Compound  Symmetry  Functional  Absolute value of the spin moment μ$_S$ at the Ni site (SOC included) [μB]
NiPt$_{14}$Sb  #65  r2SCAN  0.94